formula & symmetry & method & result \\
\hline
HfZr$_3$S$_8$ & Pmm2 & PBE & cell volume V 248.7 Å³; number of formula units Z 1 \\
Fe7(BP4O16)(PO4)4 & P1 & r2SCAN+U & volume of the unit cell (Z = 1) 733.9 Å³; volume per atom 15.29 Å³ \\
LuCu2ScS4 & Pm & HSEsol & unit cell volume (Z = 1) 147.8 Å³ \\
Sn$_3$TiS$_2$Se$_3$ & P3m1 & r2SCAN+rVV10 & unit-cell volume 225.6 Å³; number of formula units Z 1 \\
Sn$_2$ZrS$_4$Te$_2$ & P$\bar{3}$m1 & r2SCAN+rVV10 & volume of the conventional unit cell (Z = 1) 234.3 Å³ \\
LaCu$_2$Sb$_2$ & P4/nmm & r2SCAN & unit cell volume (10 atoms) 219.5 Å³ \\
CsCl-type YAu & - & r2SCAN+rVV10 & volume of the unit cell 45.44 Å³; number of formula units Z 1; volume per atom 22.72 Å³ \\
Ba$_4$TiNb$_9$O$_{18}$ & P4/mmm & r2SCAN & cell volume V (32 atoms) 423.7 Å³ \\
Ca4Cu8SiGeAs6 & I-42m & BEEF-vdW & unit cell volume 726.1 Å³; number of formula units Z 2 \\
MgZn$_2$Se$_3$ & Imm2 & RPBE & volume of the unit cell (12 atoms) 307.1 Å³ \\
SiO$_2$ & Cmc2$_1$ & r2SCAN+rVV10 & unit cell volume (72 atoms) 1202 Å³; volume per atom 16.69 Å³ \\
SnPb$_2$SSe$_2$ & P$\bar{3}$m1 & r2SCAN & cell volume (Z = 1) 166.9 Å³ \\
HfTa$_2$C$_3$ & Cmcm & PBEsol & cell volume (Z = 4) 271.7 Å³ \\
BaMgPCl & P4/nmm & PBEsol & cell volume (Z = 2) 216.3 Å³ \\
CrB-type YSi & - & MACE-MPA-0 (machine-learned potential) & unit-cell volume (8 atoms) 173.8 Å³; volume per atom 21.72 Å³ \\
Li4Cu2GeSb & P-4m2 & MACE-MPA-0 (machine-learned potential) & unit cell volume (Z = 1) 116.7 Å³; volume per atom 14.59 Å³ \\
CaH$_2$Te$_2$ & P$\bar{3}$m1 & rVV10 & unit cell volume (Z = 1) 136.0 Å³; volume per atom 27.21 Å³ \\
HfPd3 & Pm-3m & TM & conventional cell volume (Z = 1) 62.20 Å³ \\
TaNb14Mo & P4/mmm & r2SCAN & volume of the conventional unit cell 285.8 Å³; number of atoms in the cell 16; volume per atom 17.86 Å³ \\
cementite-type Co$_3$C & - & r2SCAN & unit cell volume (16 atoms) 144.5 Å³; volume per atom 9.032 Å³ \\
KAuAsS$_3$ & C2/m & r2SCAN+rVV10 & conventional cell volume 607.0 Å³; number of atoms in the cell 24 \\
PON3H6 & P21/c & r2SCAN+rVV10 & unit cell volume (Z = 4) 373.6 Å³ \\
KMoO(PO$_4$)Cl & P4/nmm & r2SCAN+U & conventional cell volume (18 atoms) 306.7 Å³ \\
Ba$_2$Ru$_4$As$_3$P & Amm2 & N12 & volume of the conventional unit cell 402.5 Å³; number of formula units Z 2 \\